{"formula": "V12Au3Si (vanadium gold silicide)", "sg": "Pmmm", "xc": "r2SCAN", "largest spin moment within a sphere [μB]": 1.21, "best other order less best altermagnet [meV per magnetic atom]": -6.6}
{"formula": "Tl2CuNiF6 (thallium copper nickel fluoride)", "sg": "P4/mmm", "xc": "r²SCAN+U", "largest spin moment within a sphere [μB]": 1.74}
{"formula": "VPd9Ga2 intermetallic", "sg": "P4/mmm", "xc": "r2SCAN", "largest spin moment within a sphere [μB]": 1.40}
{"formula": "Fr3Ag2F6 (francium silver fluoride)", "sg": "I4/mmm", "xc": "r2SCAN", "largest spin moment within a sphere [μB]": 0.14}